Simulation summary

* filled skutterudite PrRu₄P₁₂: r2SCAN meta-GGA volume of the unit cell (34 atoms) 526.7 Å³
* B2 RbH: r2SCAN meta-GGA volume of the conventional unit cell 45.50 Å³, number of atoms in the cell 2
* rhombohedral Ga₂ScAlO₆ in R3: SevenNet-0 (machine-learned potential) unit cell volume (hexagonal axes, 30 atoms) 304.8 Å³
* orthorhombic Cu₂HgSnS₄ in Aem2: r2SCAN meta-GGA unit cell volume 690.1 Å³, number of formula units Z 4
* monoclinic Li₂Sn(OH)₆·2H₂O in P2₁/c: r2SCAN+rVV10 unit cell volume (Z = 2) 326.8 Å³, volume per atom 7.780 Å³
* monoclinic LaSeS in C2/m: r2SCAN meta-GGA unit cell volume (12 atoms) 337.0 Å³
* monoclinic Si₃₉C₄₁ in Cm: HSE06 hybrid DFT cell volume 1624 Å³, number of atoms in the cell 160, volume per atom 10.15 Å³
* tetragonal KRbCa₂AsSb in P4mm: DFT (PBEsol) unit cell volume 216.4 Å³, number of formula units Z 1, volume per atom 36.06 Å³
* trigonal Nb₂S₃Se in P3m1: PBE+D3(BJ) cell volume 233.3 Å³, number of formula units Z 2
* tetragonal SrTaNO₂ in P4mm: MS0 volume of the unit cell 68.47 Å³, number of formula units Z 1
* rhombohedral C in R-3m: r2SCAN+rVV10 unit cell volume (hexagonal axes) 107.0 Å³, number of atoms in the cell 12, volume per atom 8.918 Å³
* cubic Co₃CuN in Pm-3m: PET-OMat-S (machine-learned potential) cell volume (Z = 1) 51.68 Å³, volume per atom 10.34 Å³
* orthorhombic Zr₃Nb₃Ir₂ in Pmm2: r2SCAN meta-GGA unit-cell volume 146.3 Å³, number of formula units Z 1
* monoclinic GaAlAs₂ in Cm: r2SCAN+SOC cell volume V 365.2 Å³, number of formula units Z 4, volume per atom 22.83 Å³
* cubic HfTiF₆ in Fm-3m: DFT (PBEsol) cell volume 539.5 Å³, number of atoms in the cell 32
* tetragonal CrMnPt₄Al₂ in P4mm: PET-OMat-S (machine-learned potential) volume of the conventional unit cell (8 atoms) 117.3 Å³, volume per atom 14.66 Å³
* AlTe in R-3m: r2SCAN+rVV10 unit cell volume (hexagonal axes, Z = 6) 377.2 Å³
* monoclinic Rb₂CdAsH in P2₁/m: r2SCAN+rVV10 volume of the conventional unit cell 299.0 Å³, number of atoms in the cell 10
* α-ThSi2-type LaSi₂: HSE06 hybrid DFT cell volume V 259.0 Å³, number of atoms in the cell 12
* trigonal TlGaSSe in P3m1: PBE+D3(BJ) volume of the unit cell 207.3 Å³, number of atoms in the cell 8
* orthorhombic CoO₂ in Pnnm: r2SCAN+U+rVV10 unit cell volume 49.68 Å³, number of atoms in the cell 6
* tetragonal MoIr₃Al₂ in P4/mmm: HSE06 hybrid DFT volume of the conventional unit cell (Z = 1) 82.11 Å³
* Ta3W2Cu in P4/mmm: SOGGA11 unit cell volume (Z = 1) 101.2 Å³
* rhombohedral LiCu₃Se₃ in R-3m: r2SCAN meta-GGA cell volume V (hexagonal axes, Z = 6) 766.9 Å³, volume per atom 18.26 Å³
* orthorhombic CdZnSnO₄ in Pmma: MACE-MPA-0 (machine-learned potential) unit cell volume (14 atoms) 187.3 Å³, volume per atom 13.38 Å³
* orthorhombic Pb₂SeS₃ in Fmm2: PET-MAD-S 1.6 (machine-learned potential) cell volume V 596.1 Å³, number of atoms in the cell 24, volume per atom 24.84 Å³
* CdMnBr4 in R-3m: r2SCAN+rVV10 volume of the unit cell (hexagonal axes) 497.7 Å³, number of formula units Z 3
* SiP in R3m: r2SCAN+D3(BJ) unit cell volume (hexagonal axes) 243.1 Å³, number of atoms in the cell 12
* CeTiGe in P4/nmm: DFT (PBEsol) conventional cell volume (Z = 2) 123.7 Å³
* triclinic Y₇TiGeW₇O₃₂ in P1: r2SCAN+U conventional cell volume 594.7 Å³, number of formula units Z 1
* cubic HfPdCuIn in F-43m: r2SCAN-L volume of the unit cell 272.7 Å³, number of formula units Z 4
* cubic YPdPo in F-43m: r2SCAN+rVV10 cell volume V 308.2 Å³, number of formula units Z 4